First-principles data

* HfScCu (P4/mmm): r2SCAN+rVV10 unit cell volume (6 atoms) 112.1 Å³, volume per atom 18.69 Å³
* Ba3P2 (P-3m1): DFT-LDA unit cell volume 167.3 Å³, number of formula units Z 1
* BaGeCO (P3m1): MACE-MPA-0+D3(BJ) (machine-learned potential) unit cell volume (Z = 1) 71.33 Å³, volume per atom 17.83 Å³
* BeB4ON4 (R3m): HSEsol unit cell volume (hexagonal axes) 178.2 Å³, number of formula units Z 3
* Sc2CF2 (P-3m1): rVV10 unit cell volume (5 atoms) 63.12 Å³
* beta-W: GGA-PBE unit cell volume 130.9 Å³, number of atoms in the cell 8, volume per atom 16.36 Å³
* CmSi2 (I41/amd): r²SCAN unit cell volume (12 atoms) 233.8 Å³
* HgZnS2 (R3m): Stillinger-Weber (force field) unit cell volume (hexagonal axes) 267.8 Å³, number of atoms in the cell 12
* La5Re2Si2Sb2O3Br (P4/nmm): r2SCAN+rVV10 unit cell volume (30 atoms) 651.6 Å³
* Mg4La2PtAg (Amm2): r²SCAN unit cell volume 389.7 Å³, number of atoms in the cell 16
* MgCdZn2O4 (P3m1): PET-OMat-S+D3(BJ) (machine-learned potential) unit cell volume (8 atoms) 104.9 Å³
* CaYRh4 (F-43m): r²SCAN unit cell volume (Z = 4) 421.2 Å³